| crystal | symmetry | case | method | result |
|---|---|---|---|---|
| ordered K0.5Li0.5BiF4 | P-1, triclinic | - | r²SCAN shifted to the HSE06 gap + spin-orbit coupling | real part of the refractive index at 589 nm with the electric field 18° off the b axis 1.67; refractive index for 589 nm light polarised at an angle of 31° to the a-axis 1.71; principal refractive index at 589 nm (axis inclined 25° to c) 1.71 |
| ordered BeGeAs1.5P0.5 | C2, monoclinic | Li on the Be site | HSE06 | ε(0/1-) − E_v 0.04 eV; E_c − ε(0/1-) 1.29 eV |